First-principles data

Ca6AgIn5 (space group P2/m, monoclinic)
functional: DFT-r2SCAN
Im ε_inter at ħω = 3 eV: 7.8
Im ε_inter at ħω = 5 eV: 4.6

Y2TiS5 (space group Pnma, orthorhombic)
functional: DFT-r2SCAN
electron density-of-states effective mass: 5.4 m0
conduction band effective density of states N_c at room temperature: 3.2e+20 cm^-3
E_CB2 − E_CB1: 0.00 eV
effective mass of a hole (m*_h): 0.62 m0
hole DOS effective mass: 0.60 m0
300 K effective density of valence-band states N_V: 1.2e+19 cm^-3